First-principles data

| Crystal | Symmetry | Method | Remark | Ionic contribution to the Pockels coefficient r61 [pm/V] | Ionic contribution to the Pockels coefficient r32 [pm/V] | Ionic contribution to the Pockels coefficient r41 [pm/V] | Ionic contribution to the Pockels coefficient r12 [pm/V] | Ionic contribution to the Pockels coefficient r63 [pm/V] | Ionic contribution to the Pockels coefficient r52 [pm/V] |
|---|---|---|---|---|---|---|---|---|---|
| InGeF7 | P21 | r2SCAN | signs depend on the cell's orientation | -0.35 | 0.23 | -0.07 | 0.15 | 0.12 | 0.02 |